formula & symmetry & system & theory & remark & result \\
\hline
glassy 41.6HfO$_2$·19.5La$_2$O$_3$·28.6SiO$_2$·10.4Al$_2$O$_3$ & - & - & r²SCAN+rVV10 & a learned potential made the glass & mass density ρ$_m$ 6.04 g cm⁻³ \\
Na$_2$Cu(CO$_3$)(PO$_4$) & #11 & - & r²SCAN shifted to the HSE06 gap & - & static refractive index n(0) 1.94; ε$_∞$ 3.77; optical constant n at 589 nm 2.38; static electronic birefringence 0.245; birefringence Δn at 589 nm 0.765; photon energy at which the direct absorption coefficient reaches 1 μm⁻¹ 2.32 eV \\
ScCo4Ru & F-43m & - & r2SCAN meta-GGA & - & bulk elastic modulus 187 GPa \\
NaAgZrCl$_6$ & #163 & - & HSE06 hybrid DFT & - & calculated energy gap 3.86 eV \\
AlPSe$_2$S$_2$ & #16 & - & HSE06 hybrid DFT & - & calculated energy gap 2.70 eV \\
film of Pd$_3$S(110) on OsSb$_2$(110) & - & - & r²SCAN+rVV10 & this method failed a lab check: work of separation & separation work 2.47 J/m^2 \\
TlMgPuCl$_6$ & #163 & - & r²SCAN+rVV10 & - & absolute value of the spin moment μ$_S$ at the Pu site (SOC included) 4.55 μB; net μ$_{spin}$ (SOC) 4.86 μB per formula unit \\
La$_6$N$_5$F & #12 & - & r2SCAN meta-GGA & - & number of 2p electrons per fluorine atom in filled states 5.5; centre of gravity of the occupied F 2p states with respect to the Fermi energy -8.09 eV \\
LiPaNpO$_6$ & #163 & - & r2SCAN meta-GGA & - & absolute value of the spin moment μ$_S$ at the Np site (SOC included) 0.95 μB \\
Nb$_5$Fe & #65 & (100)-oriented surface, 9.1 Å slab & DFT (PBEsol) & - & vacuum work function 4.54 eV \\
NiAuSn & #139 & - & MACE-MPA-0 (machine-learned potential) & - & bulk elastic modulus 92 GPa \\
FeNiSn$_4$ & #124 & - & r2SCAN meta-GGA & - & E$_{form}$ 0.05 eV atom⁻¹ \\
Y2Ni2Te & P-6m2 & +2% biaxial strain in the (0001) plane & DFT (PBEsol) & - & lowest zone-centre optic mode frequency (negative when imaginary) 79.99 cm⁻¹ \\
film of LaSF(001) on Ge(100) & - & - & r²SCAN+rVV10 & - & separation work 0.93 J/m^2; shortest interfacial contact distance 2.47 angstrom; potential step due to the interface dipole -0.28 eV \\
AsIO$_5$ & #9 & - & HSE06 hybrid DFT & - & calculated lowest direct bandgap 3.95 eV; crystallographic density D$_x$ 4.26 g cm⁻³; energy above the convex hull of competing phases 38 meV per atom \\
YAgTe$_2$ & #113 & - & HSE06+SOC & - & undoped Seebeck coefficient at 900 K 99 μV K⁻¹ \\
amorphous C50H50 at 1.605 g/cm³ & - & - & r²SCAN+rVV10 & a learned potential made the glass & scalar pressure P 4.9 GPa \\
LaMg$_2$Pt$_2$ & #139 & - & r2SCAN meta-GGA & - & single-crystal elastic constant C11 120 GPa; single-crystal elastic constant C12 71.2 GPa; single-crystal elastic constant C13 74.3 GPa; single-crystal elastic constant C33 149 GPa; single-crystal elastic constant C44 16.5 GPa; single-crystal elastic constant C66 32.2 GPa \\
Pt3Ge2 & Pnma & at 300 K & r2SCAN meta-GGA & - & frequency below which phonons contribute 50% of κ$_L$ in 100 nm grains 40 cm⁻¹; frequency below which phonons contribute 90% of κ$_L$ in 100 nm grains 103 cm⁻¹ \\
TiVNi$_2$Si$_4$ & #123 & - & r2SCAN meta-GGA & - & cell volume per atom 12.2 Å3/atom \\
K$_2$Sc$_2$PaSe$_6$ & #12 & - & r²SCAN+rVV10 & - & cell volume per atom 29.2 Å3/atom \\
HfRhP & #62 & ε$_{biax}$ = -1.5% in the (001) plane & TM & - & calculated energy gap 0.00 eV \\
Hf$_2$Fe$_5$GeB$_2$ & #127 & - & r2SCAN meta-GGA & - & average partial charge on hafnium by Bader partitioning 1.59 e; average partial charge on iron by Bader partitioning -0.19 e; average partial charge on germanium by Bader partitioning -0.45 e; average partial charge on boron by Bader partitioning -0.89 e \\
B-tantalum pentoxide & - & $\mathrm{F_{i}}$ & r²SCAN with HSE06 band edges & - & unpaired electron count at charge +3 2; unpaired electron count at charge +2 1; unpaired electron count at charge -1 0.00 \\